DFT results

Calculations on K-phase YSiO2N (#15) with r2SCAN yield a calculated smallest direct band-gap energy Eg,dir of 4.80 eV.
Calculations on Cu2CdSiO4 (#82) with HSE06 yield a calculated smallest direct band-gap energy Eg,dir of 1.51 eV, a calculated fundamental gap including spin–orbit effects of 0.94 eV, a density of 5.92 g/cm^3 and a decomposition energy (negative if stable) of 235 meV per atom.
With r2SCAN+U, we obtain for NiCrRhO4 (#74) a calculated smallest direct band-gap energy Eg,dir of 1.67 eV.
Calculations on C9H18Cl2N6OS (P-1) with HSE06 yield a calculated smallest direct band-gap energy Eg,dir of 3.43 eV and a calculated fundamental gap including spin–orbit effects of 3.36 eV.
Calculations on KFeTi2O6 (C2/c) with HSE06 yield a calculated smallest direct band-gap energy Eg,dir of 4.22 eV.
With HSE06, we obtain for KLaO2 (#166) a calculated smallest direct band-gap energy Eg,dir of 5.23 eV.
With r2SCAN+U, we obtain for Li2Cu2TeO6 (#12) a calculated smallest direct band-gap energy Eg,dir of 2.33 eV and a calculated fundamental gap including spin–orbit effects of 2.28 eV.
With HSE06, we obtain for CsGdCdS3 (#63) a calculated smallest direct band-gap energy Eg,dir of 3.78 eV.
With HSE06+D3, we obtain for Ge2Sb2TeSe2S2 (P-3m1) a calculated smallest direct band-gap energy Eg,dir of 0.93 eV, a density of 5.80 g/cm^3 and a decomposition energy (negative if stable) of 91 meV per atom.
Calculations on Cs2Na2B10O17 (#15) with HSE06 yield a calculated smallest direct band-gap energy Eg,dir of 6.68 eV.
Calculations on ZrTi2Pt4Sb4 (#121) with r2SCAN yield a calculated smallest direct band-gap energy Eg,dir of 1.34 eV and a calculated fundamental gap including spin–orbit effects of 0.91 eV.
Calculations on zirconium triselenide (#11) with r2SCAN+D4 yield a calculated smallest direct band-gap energy Eg,dir of 0.98 eV.